Calculated properties

r2SCAN predicts that ZnHg2S3 (P3m1) has a nearest-neighbour bond length d(Zn–S) of 2.32 angstrom and a nearest-neighbour bond length d(Hg–S) of 2.52 angstrom.
r2SCAN+rVV10 gives Pr2BC (C2/m) a nearest-neighbour bond length d(B–C) of 1.49 angstrom and a nearest-neighbour bond length d(Pr–C) of 2.48 angstrom.
r2SCAN gives Na2AgPdO4 (P2/m) a nearest-neighbour bond length d(Pd–O) of 2.02 angstrom, a nearest-neighbour bond length d(Ag–O) of 2.14 angstrom and a nearest-neighbour bond length d(Na–O) of 2.33 angstrom.
r2SCAN gives RbAcSe2O6 (Cc) a nearest-neighbour bond length d(Se–O) of 1.69 angstrom, a nearest-neighbour bond length d(Ac–O) of 2.55 angstrom and a nearest-neighbour bond length d(Rb–O) of 2.84 angstrom.
r2SCAN+U predicts that Ca3Mn2W2O12 (P1) has a nearest-neighbour bond length d(W–O) of 1.84 angstrom, a nearest-neighbour bond length d(Mn–O) of 1.89 angstrom and a nearest-neighbour bond length d(Ca–O) of 2.33 angstrom.
r2SCAN predicts that AlLa3O6 (Cmc21) has a nearest-neighbour bond length d(Al–O) of 1.77 angstrom and a nearest-neighbour bond length d(La–O) of 2.33 angstrom.
r2SCAN gives Ga2InLa8 (Immm) a shortest La–La distance of 2.96 angstrom, a nearest-neighbour bond length d(La–Ga) of 3.25 angstrom and a nearest-neighbour bond length d(La–In) of 3.45 angstrom.
r2SCAN+rVV10 predicts that SnInCuSe4 (Imma) has a nearest-neighbour bond length d(Cu–Se) of 2.40 angstrom, a nearest-neighbour bond length d(Sn–Se) of 2.70 angstrom and a nearest-neighbour bond length d(In–Se) of 2.72 angstrom.
r2SCAN+rVV10 predicts that La4As3Te (Pmmm) has a nearest-neighbour bond length d(La–As) of 3.01 angstrom and a nearest-neighbour bond length d(La–Te) of 3.12 angstrom.
r2SCAN gives BeCaNaF5 (C2/c) a nearest-neighbour bond length d(Be–F) of 1.56 angstrom, a nearest-neighbour bond length d(Ca–F) of 2.17 angstrom and a nearest-neighbour bond length d(Na–F) of 2.17 angstrom.
r2SCAN gives AuLa2O4 (I4/mmm) a nearest-neighbour bond length d(Au–O) of 2.09 angstrom and a nearest-neighbour bond length d(La–O) of 2.41 angstrom.
r2SCAN+rVV10 predicts that YbSnBr4 (P2/m) has a nearest-neighbour bond length d(Yb–Br) of 2.88 angstrom and a nearest-neighbour bond length d(Sn–Br) of 2.99 angstrom.
r2SCAN gives OsCa3NaO6 (R-3c) a nearest-neighbour bond length d(Os–O) of 1.97 angstrom, a nearest-neighbour bond length d(Na–O) of 2.33 angstrom and a nearest-neighbour bond length d(Ca–O) of 2.37 angstrom.
r2SCAN+rVV10 gives WMoSe2S2 (P-3m1) a nearest-neighbour bond length d(W–S) of 2.42 angstrom and a nearest-neighbour bond length d(Mo–Se) of 2.51 angstrom.
r2SCAN predicts that ScTi2Ru3 (P4/mmm) has a nearest-neighbour bond length d(Ti–Ru) of 2.63 angstrom and a nearest-neighbour bond length d(Sc–Ru) of 2.77 angstrom.
r2SCAN predicts that CaYAu5Ga2 (P4/mmm) has a shortest Ga–Ga distance of 2.41 angstrom, a nearest-neighbour bond length d(Au–Ga) of 2.54 angstrom, a shortest Au–Au distance of 3.03 angstrom, a nearest-neighbour bond length d(Ca–Au) of 3.03 angstrom and a nearest-neighbour bond length d(Y–Au) of 3.29 angstrom.